First-principles data

TlHg₂ScF₆ (No. 47); r2SCAN+rVV10; unit cell volume: 171.4 Å³; number of formula units Z: 1
NbOsP (No. 216); GAM; unit cell volume: 195.3 Å³; number of atoms in the cell: 12
Ga₂NSb (No. 8); PET-MAD-S 1.6 (machine-learned potential); unit cell volume (24 atoms): 445.8 Å³
cubic potassium metatantalate; DFT (PBE); unit cell volume: 65.20 Å³; number of atoms in the cell: 5
Mo₂Se₃Te (No. 187); r2SCAN+D3(BJ); unit cell volume: 259.4 Å³; number of formula units Z: 2
ordered Mg₀.₂₅Zn₁.₇₅Si (No. 215); DFT (PBEsol); unit cell volume (12 atoms): 202.9 Å³
Sn₂PtTe₆ (No. 164); rev-vdW-DF2; unit cell volume: 272.7 Å³; number of atoms in the cell: 9
Mg₃Be₃Se₄Te₂ (No. 156); r2SCAN+SOC; unit cell volume (Z = 1): 284.1 Å³
Cs4TiSnCl12 (P4/mmm); CHGNet 0.3.0 (machine-learned potential); unit cell volume (18 atoms): 609.2 Å³
YAuGa₅ (No. 123); DFT (r2SCAN); unit cell volume: 134.5 Å³; number of atoms in the cell: 7
germanium(II) fluoride (No. 19); rev-vdW-DF2; unit cell volume (12 atoms): 188.8 Å³
Ca₂CoSi (No. 160); DFT (r2SCAN); unit cell volume (hexagonal axes): 312.2 Å³; number of formula units Z: 3
CePt (No. 63); MACE-MPA-0 (a learned potential that was trained on PBE), at its own relaxed structure and not DFT's; unit cell volume: 189.0 Å³; number of atoms in the cell: 8; volume per atom: 23.62 Å³
CaCo₃SiGe₃O₁₂ (No. 148); DFT (PBEsol); unit cell volume (hexagonal axes): 558.7 Å³; number of atoms in the cell: 60
AlGa₃AsP₃ (No. 160); DFT (PBEsol); unit cell volume (hexagonal axes): 499.4 Å³; number of formula units Z: 3
indium(II) selenide (No. 12); r2SCAN+D3(BJ); unit cell volume (Z = 4): 237.6 Å³; volume per atom: 29.70 Å³
SrPt₃O₄ (No. 223); DFT (r2SCAN); unit cell volume (Z = 2): 202.6 Å³
Sc₄Rh₂CuZn (No. 166); DFT (r2SCAN); unit cell volume (hexagonal axes): 410.7 Å³; number of formula units Z: 3
SrCaSi (No. 216); DFT (LDA); unit cell volume (12 atoms): 380.6 Å³
tetragonal strontium tin oxide; r2SCANh; unit cell volume: 262.6 Å³; number of formula units Z: 4; volume per atom: 13.13 Å³
La₃Y₃In₂GaGe₃ (No. 5); MACE-MPA-0 (machine-learned potential); unit cell volume: 648.7 Å³; number of formula units Z: 2
zirconium dialuminide (No. 191); HSEsol; unit cell volume (Z = 1): 52.72 Å³
PdPt2Si2 (P4/mbm); mBEEF; unit cell volume: 139.4 Å³; number of formula units Z: 2
CuTh₂N₃ (No. 71); DFT (r2SCAN); unit cell volume: 201.5 Å³; number of formula units Z: 2
LaAl₂Ge₂ (No. 164); DFT (r2SCAN); unit cell volume: 112.0 Å³; number of atoms in the cell: 5
LaAlSiO₅ (No. 15); OFR2; unit cell volume (32 atoms): 363.9 Å³
HCdOBr (P63mc); DFT (PBEsol); unit cell volume (8 atoms): 127.7 Å³
SrCa₂Ga₄ (No. 71); PBEsol+D3; unit cell volume (14 atoms): 352.1 Å³
Cu₂Co₂PtNi (No. 123); SOGGA11; unit cell volume (6 atoms): 76.46 Å³
β2-Na₂ThF₆; DFT (r2SCAN); unit cell volume: 117.1 Å³; number of formula units Z: 1; volume per atom: 13.01 Å³
Ti₂NbN₃ (No. 71); DFT (PBEsol); unit cell volume: 116.6 Å³; number of atoms in the cell: 12
MgTaSb (No. 129); rev-vdW-DF2; unit cell volume: 127.0 Å³; number of formula units Z: 2; volume per atom: 21.16 Å³